Computed values

crystal & space group & case & theory & calculated band gap [eV] & experiment \\
\hline
Eu3GdO4Cl4 & Pmm2 & - & HSE & 2.61 & - \\
Hg$_{3}$MgSe$_{4}$ & Pc & - & GW (G₀W₀@HSE06) & 0.53 & - \\
LiNbO3-type ZnGeO3 & R3c & - & r2SCANh & 3.34 & - \\
NbPtSnTe$_{6}$ & R3 & under biaxial strain of +1% in the (0001) plane & HISS & 0.00 & - \\
O$_{5}$PtSe$_{2}$ & C2/c & - & HSE & 2.40 & - \\
F$_{2}$FeN$_{2}$ & C2/m & - & HSE & 4.24 & - \\
AlFe$_{2}$Pd$_{2}$ & R$\bar{3}$m & - & HSE & 0.00 & - \\
WTiMo2Te8 & Pmm2 & at 0.5 GPa & HSE & 0.00 & - \\
Cl$_{9}$Cs$_{3}$Hg$_{2}$Pb & P$\bar{3}$m1 & - & r2SCAN+rVV10 & 0.74 & - \\
H$_{4}$LaY & P4/nmm & m/n superlattice, m = 2, n = 2 & GGA-PBEsol & 0.00 & - \\
CuMg$_{4}$Sc$_{4}$Zn & Cmmm & - & DFT-LDA & 0.00 & - \\
C$_{15}$Mg$_{32}$Sn & Im$\bar{3}$m & - & r2SCANh & 1.00 & - \\
ClCsOTl$_{2}$ & P4/mbm & - & r²SCAN & 0.00 & - \\
gray As & R$\bar{3}$m & - & HSE06+D3(BJ) & 0.00 & As (amorphous): band gap 1.18 eV (300 K) \\
C$_{6}$Si$_{2}$V$_{3}$W & P3m1 & P3m1 ordering, 17% unlike pairs & r²SCAN & 0.00 & - \\
Ra4ZrO6 & R-3c & - & r²SCAN & 3.05 & - \\